CaPt2GaAl (I-4m2) by r2SCAN -> DOS(EF) (with SOC) 0.40 per eV per atom
Sr₂Mg(BO₃)₂ (C2/m), at T = 600 K by r2SCAN -> frequency at which the normalised accumulated lattice thermal conductivity reaches 50% 76 cm-1, frequency at which the normalised accumulated lattice thermal conductivity reaches 90% 302 cm-1
KMnAs (P4/nmm) by r2SCAN+rVV10 (remark: without LO-TO splitting) -> ω_max(Γ) 233 cm-1
SmFeB4 (Pbam) by r2SCAN -> plasma frequency 2.20 eV, rms Fermi velocity ⟨v_F²⟩^(1/2) 2.95 ×10⁵ m/s, ρλ 32.1 ×10⁻¹⁶ Ω m², ωp,min 1.92 eV, ħω_p (max) 2.61 eV, product of bulk resistivity and mean free path (ρ0λ) along the optimal axis 21.3 ×10⁻¹⁶ Ω m²
BeB₂S₄ (I4̄), temperature: 300 by HSE06 -> component of the lattice thermal conductivity tensor along c at 300 K (DFT-HSE06, BTE) 77.92 W/(m K)
Ca3Cu2Sn2P4 (P-3m1) by r2SCAN+rVV10 -> average Bader volume per Ca atom 13.3 Å^3, average Bader volume per Cu atom 15.7 Å^3, average Bader volume per Sn atom 28.5 Å^3, average Bader volume per P atom 27.3 Å^3
RbZn₄As₃ (P4/mmm) by r2SCAN -> K/μ 1.77, longitudinal sound velocity 3.55 km/s, transverse sound velocity 2.02 km/s, average elastic wave velocity vm 2.24 km/s, Debye characteristic temperature 237 K, κL,min 0.53 W/(m K)
Ni-diopside (CaNiSi₂O₆), at T = 300 K by r2SCAN+U -> lattice thermal conductivity κL in the a direction 6.9 W/(m K), lattice thermal conductivity along [010] 5.9 W/(m K), κ_lat (c axis) 10 W/(m K)
2H-MoSSe (P63mc) by rev-vdW-DF2 -> formation energy -0.86 eV/atom
RbNaCdCl₄ (P2₁/m) by r2SCAN+rVV10 -> DOS effective mass md* of the conduction band 0.50 mₑ, NC (300 K) 8.8e+18 per cm³, CB1–CB2 separation 1.19 eV, hole effective mass mp* 1.6 mₑ, DOS effective mass m*_DOS (holes) 6.5 mₑ, Nv at 300 K 4.2e+20 per cm³
CrB-type VB (Cmcm) by r2SCAN -> median phonon energy weighted by contribution to the resistivity at 77 K 35 meV
FrRb₄I₅ (R3̄m) by r2SCAN+rVV10 -> ab-plane hole mass 3.0 mₑ, hole effective mass along c 5.4 mₑ